First-principles data

At the HSE12 level, hexagonal Mn-Ga-Sn compound MnGa₂Sn₆ (No. 189) (remark: not the ground state) shows a total spin moment per formula unit of 4.0 μB.
At the r2SCAN+U level, NaNiZr2F11 (C2/m) shows a M_tot per f.u. of 0.00 Bohr magnetons.
At the r2SCAN level, orthorhombic lanthanum molybdenum ruthenium silicide LaMo₂Ru₂Si₂ (No. 65) shows a net magnetic moment of 0.00 μB/formula unit.
At the r2SCAN level, tetragonal Co-Ir-Ga compound Co₂IrGa₃ (No. 123) shows a magnetic moment of 0.00 μB/formula unit.
At the r2SCAN level, hexagonal barium zirconium selenide (No. 173) shows a magnetic moment of 0.00 μB/formula unit.
At the r2SCAN level, CsMo3Se3 (P63/m) shows a total magnetic moment of 0.00 μB per formula unit.
At the r2SCAN level, rhombohedral lanthanum silver oxide LaAgO₂ (No. 166) shows a magnetic moment of 0.00 μB/formula unit.
According to revTPSS, schafarzikite (FeO₄Sb₂) (remark: in its own antiferromagnetic order) has a magnetic moment per formula unit of 0.00 μB.